Computed values

Within HISS, a Mo substitutional on Bi (site 2 of 2) in triclinic BiTaO4 (1 out of 4) is found to have a calculated energy of the lowest unoccupied state relative to the highest occupied state of 3.003 eV and a total spin moment ms of the cell of 3 μ_B.
As substituting for N in Ga3AlN3P (space group R3m) (16.7% As) was studied in r²SCAN+SOC, where its calculated energy of the lowest unoccupied state relative to the highest occupied state equals 0.000 eV.